TaTiNbMo5 (space group Fmm2); hybrid DFT (HSE06); cell volume (Z = 4) 510.1 Å³
Bi2OSBr2 (space group P-4m2); MACE-MPA-0+D3(BJ) (machine-learned potential); cell volume (6 atoms) 140.7 Å³
CaAg4P2 (space group R-3m); DFT (PBEsol); cell volume (hexagonal axes) 378.8 Å³; number of formula units Z 3
Zr2HfO6 (space group P-3m1); DFT (PBE); cell volume (Z = 1) 99.66 Å³
CsKWO2F4 (space group Cm); DFT (r2SCAN); cell volume (18 atoms) 324.1 Å³
Sr4Ga6O12(O2) (space group R3m); hybrid DFT (HSE06); cell volume (hexagonal axes) 1225 Å³; number of formula units Z 3
Hg4N2ICl (space group P63/mmc); PET-OMat-S (machine-learned potential); cell volume 460.4 Å³; number of formula units Z 2; volume per atom 28.77 Å³
CaNi2Cu4 (space group I4/mmm); DFT (r2SCAN); cell volume 185.9 Å³; number of atoms in the cell 14
CuHg2GaSe4 (space group I-4); ωB97X; cell volume (Z = 2) 411.4 Å³; volume per atom 25.71 Å³
CoPtPdAg (space group Pmmm); EAM (force field); cell volume (Z = 1) 56.82 Å³
B5As3Sb2 (space group C2); DFT (r2SCAN); cell volume 306.7 Å³; number of atoms in the cell 20
Sn8Ge3Pb5 (space group Pm); PET-OMAD-S (machine-learned potential); cell volume (16 atoms) 549.4 Å³
AlN (aluminum nitride) (space group F-43m); PET-MAD-S 1.6 (machine-learned potential); cell volume (Z = 4) 83.48 Å³
Ga3PAsSb (space group Cm); DFT (PBEsol); cell volume (12 atoms) 282.3 Å³
Ti2Ta3C5 (space group C2/m); DFT (r2SCAN); cell volume (Z = 2) 215.6 Å³
SrCaAgSn (space group F-43m); DFT (r2SCAN); cell volume (Z = 4) 462.7 Å³